According to HISS, VCoGe<sub>2</sub> (vanadium cobalt germanide) (P4/nmm) (+0.5% biaxial strain in the (001) plane) has a theoretical E<sub>gap</sub> of 0.0 eV.

At the hybrid DFT (HSE06) level, C9H7ClF3NO4S (P-1) shows a theoretical direct band gap of 3.88 eV and a theoretical energy gap including spin-orbit interaction of 3.88 eV.

According to hybrid DFT (HSE06), CdMoTeO6 (P-421m) has a theoretical direct band gap of 4.41 eV, a theoretical energy gap including spin-orbit interaction of 4.28 eV and a theoretical E<sub>g</sub>^dir (with SOC) of 4.37 eV. Measurements on it find a band gap of 3.59 eV (tetragonal).

According to r2SCAN+U, CrSn(PO4)2 (P21/m) has a magnitude of the Cr spin magnetic moment with spin-orbit coupling of 3.09 Bohr magnetons.

At the DFT (r2SCAN) level, FrSc(CO<sub>3</sub>)<sub>2</sub> (C2/c) shows an average QTAIM charge of Fr of 0.93 e, an average QTAIM charge of Sc of 2.22 e, an average QTAIM charge of C of 2.38 e and an average QTAIM charge of O of -1.32 e.

According to phonons at Γ and the response to a field (r2SCAN), Ag<sub>2</sub>CdGeS<sub>4</sub> (Pmn2<sub>1</sub>) (temperature: 900, bands: hse06, carriers: holes, doping: 19) has an AMSET input static dielectric constant ε<sub>0</sub> of 9.2 and an effective polar optical phonon energy of 28 meV.

At the r2SCAN+rVV10 level, amorphous Ga<sub>16</sub>Se<sub>84</sub> (remark: a learned potential made the glass; this method failed its lab check; its conductivities tend to be low) shows a vibrational thermal conductivity at 100 K in the Allen–Feldman model of 0.134 W m-1 K-1, a vibrational thermal conductivity at 150 K in the Allen–Feldman model of 0.142 W m-1 K-1, a vibrational thermal conductivity at 200 K in the Allen–Feldman model of 0.145 W m-1 K-1, a vibrational thermal conductivity at 250 K in the Allen–Feldman model of 0.147 W m-1 K-1, a vibrational thermal conductivity at 400 K in the Allen–Feldman model of 0.149 W m-1 K-1 and a vibrational thermal conductivity at 500 K in the Allen–Feldman model of 0.149 W m-1 K-1.

According to DFT (r2SCAN), LiSr<sub>2</sub>SiO<sub>4</sub>F (P2<sub>1</sub>/m) has a convex hull distance ΔE<sub>hull</sub> of 5 meV per atom, an E<sub>coh</sub> of 5.72 eV/atom and a calculated density of 4.30 g/cm^3.

At the DFT (r2SCAN) level, Zn4B6O12Se (I-43m) shows an average QTAIM charge of Zn of 1.25 e, an average QTAIM charge of B of 2.45 e, an average QTAIM charge of O of -1.57 e and an average QTAIM charge of Se of -0.82 e.

At the r2SCAN+rVV10 level, Ag2AsSe5 (P1) shows a stiffness coefficient c<sub>11</sub> of 43.1 GPa, a stiffness coefficient c<sub>12</sub> of 20.1 GPa, a stiffness coefficient c<sub>13</sub> of 20.5 GPa, a stiffness coefficient c<sub>22</sub> of 29.9 GPa, a stiffness coefficient c<sub>23</sub> of 19.9 GPa and a stiffness coefficient c<sub>33</sub> of 35.4 GPa.

According to DFT (r2SCAN), Mo<sub>5</sub>P<sub>4</sub> (molybdenum phosphide) (I4/m) has an average QTAIM charge of Mo of 0.65 e and an average QTAIM charge of P of -0.81 e.

At the hybrid DFT (HSE06) level, IrLi4O6Zr (C2) shows a theoretical direct band gap of 1.64 eV.